DFT results

Task: estimate the r2SCAN result for MgLaPd2 [No. 166].
Answer: cell volume (hexagonal axes) 261.1 Å³ and number of formula units Z 3